1. K₂PdC₂ in No. 164: HSE volume of the unit cell 121.2 Å³, number of formula units Z 1